crystal, symmetry, system, method, remark, result
CaPd2Ga3, No. 191, -, r2SCAN, -, mean atomic volume 17.7 Å³/atom
BaLaSi2Ge2, No. 164, -, HSE06, -, calculated VBM–CBM gap 0.00 eV
Tl2BaCa6Sn2As2Se7, No. 164, -, HSE06, -, calculated minimum direct band gap 0.98 eV
titanite-type CaAlSiO4F, -, F vacancy, r²SCAN with HSE06 band edges, -, "zero-phonon line for hole capture in charge state 0 4.37 eV; Franck-Condon shift dFC for capture of a hole by a center of charge 0 1.87 eV; mean energy of the phonons coupled to hole capture by a centre of charge 0 65 meV; S (Huang–Rhys, lower bound) for h⁺ capture at q = 0 28.6; classical activation energy for non-radiative capture of a hole by the defect with charge 0 0.84 eV; emission peak energy for radiative hole capture in charge state 0 2.50 eV"
NaCuScCl5, No. 15, -, r2SCAN, -, zz component of the Na electric-field-gradient tensor in its principal axis system 0.96 ×10²¹ V/m²; Na-site field-gradient asymmetry parameter 0.99; abs(CQ) for Na 2.41 MHz; highest NQR transition frequency for Na 1.39 MHz; zz component of the Cu electric-field-gradient tensor in its principal axis system 1.25 ×10²¹ V/m²; Cu-site field-gradient asymmetry parameter 0.07
O1-NiO2, P-3m1, -, r²SCAN+D3(BJ), -, mean atomic volume 9.8 Å³/atom
C17H18O2, No. 4, -, r²SCAN+rVV10, -, Bader partial charge averaged over C sites 0.10 e; Bader partial charge averaged over H sites 0.04 e; Bader partial charge averaged over O sites -1.20 e
V7Ge, I4/mmm, "neutral Ge vacancy, 32-atom cell, Ge-rich", PBEsol, -, defect formation energy 4.00 eV
La5V3O7S6(011) surface, No. 59, "outermost layer S, subsurface O (out of OS), V (out of VO), a half-occupied layer of La, O (out of VO), LaOS, S (out of OS) and O", r2SCAN, -, γ_surf 0.85 J m-2
La3Ru2Ge4, No. 12, -, r2SCAN, -, absorptive part of the interband relative permittivity at 0.5 eV 50; absorptive part of the interband relative permittivity at 0.75 eV 40; absorptive part of the interband relative permittivity at 1 eV 31; absorptive part of the interband relative permittivity at 1.25 eV 22; absorptive part of the interband relative permittivity at 1.5 eV 21; absorptive part of the interband relative permittivity at 2 eV 15
rubidium iodate, No. 31, at the lattice parameters of CsIO3, HSE06, -, average nearest-neighbor distance ⟨dNN⟩ 2.057 Å; mean bond length between the Rb site and its 12 nearest neighbours 3.401 Å
Ti6NbSb, No. 38, -, r2SCAN, -, net magnetic moment μ 0.00 Bohr magnetons per atom
rutile HfO2, P42/mnm, "interstitial Hf, in the growth that favours it most", r²SCAN with HSE06 band edges, further charges may be stable, defect formation energy at mid-gap -1.10 eV
Na3Er2TmTe6, No. 12, -, r²SCAN+rVV10 shifted to the HSE06 gap, -, "n∞ 2.60; ε∞ 6.77; refractive index at a wavelength of 589 nm 2.90; Δn(λ → ∞) 0.170; double refraction for 589 nm light 0.298; E_onset (direct absorption, α = 1/μm) 2.99 eV"
Y3Al5O12 garnet, -, -, LDA, -, highest Γ-point phonon frequency including LO-TO splitting 868 cm-1
In3SeF7, No. 156, -, r²SCAN+rVV10 shifted to the HSE06 gap, -, n(E ⊥ c) at 589 nm 1.63; refractive index nc at 589 nm 1.64
P4/nmm HfSiS(001) on Pm-3m BaNbO3(100), -, -, r²SCAN+rVV10, -, work of separation per unit area 1.21 J m-2; minimum interfacial distance 3.10 Å; contact potential across the interface 2.74 eV
Ac2O3, Pnma, -, HSE06, -, calculated minimum direct band gap 4.25 eV; calculated band gap in the presence of spin-orbit coupling 3.80 eV
Mg2CdS3, Fdd2, interstitial H, r²SCAN with HSE06 band edges, -, (1+/1-) level relative to the valence band maximum 2.38 eV; (1+/1-) level's depth below the conduction band minimum 1.19 eV
InGa3N4, No. 156, "N vacancy, Wyckoff position 1b (1/3, 2/3, 0.92), in equilibrium with the host's decomposition products", r²SCAN with HSE06 band edges, further charges may be stable, defect formation energy at mid-gap -0.18 eV
AlB2P3, No. 156, 4 GPa, r2SCAN, -, mean atomic volume 14.0 Å³/atom
CaHo2Zn3, No. 123, -, r2SCAN, 4f moments left out, net magnetic moment μ 0.00 Bohr magnetons per atom
CeYZn2As2O2, No. 99, -, r2SCAN, -, net magnetic moment μ 0.12 Bohr magnetons per atom
Mg2RhSn2, No. 12, -, r2SCAN, "metallic, and in good metals electrons carry most of the heat", Pugh's ductility index (B/G) 3.53; compressional wave velocity 3.79 km s⁻¹; shear-wave speed cs 1.72 km s⁻¹; average sound velocity 1.94 km s⁻¹; T_Debye 208 K; minimal lattice thermal conductivity (k_min) 0.52 W m⁻¹ K⁻¹
monoclinic Cu2GeS3, Cc, holes, HSE06 + spin-orbit coupling, -, max. power factor/τ (T = 300 K) 15 ×10¹⁰ W/(m K² s); max. power factor/τ (T = 600 K) 40 ×10¹⁰ W/(m K² s); max. power factor/τ (T = 900 K) 61 ×10¹⁰ W/(m K² s)
Ba5As2O2, Ima2, -, r²SCAN+rVV10, -, net magnetic moment μ 0.00 Bohr magnetons per atom
TlGaSTe, P3m1, -, LDA, -, density of states within about 0.2 eV of the Fermi energy 0.111 states/eV per atom
Na4BaSb2, No. 166, -, r²SCAN+rVV10, -, electron band mass 0.38 mₑ
MgScPd4Ga2, No. 166, "neutral Sc vacancy, 32 atoms per supercell", HSE06, -, density of states within about 0.4 eV of the Fermi energy 0.367 states/eV per atom
CeLu2MgN4(021) surface, No. 65, -, r2SCAN, -, valence band maximum below the vacuum level 3.67 eV
rubidium hexafluorotantalate(V), No. 225, -, r2SCAN, -, lowest optical phonon frequency at Γ (imaginary shown as negative) 15.75 cm-1; mean high-frequency relative permittivity 1.656; polarization-averaged long-wavelength refractive index 1.287; ne − no 0.000
Zr2SbSe6(0001) surface, No. 162, -, r²SCAN+rVV10, -, electron work function 6.00 eV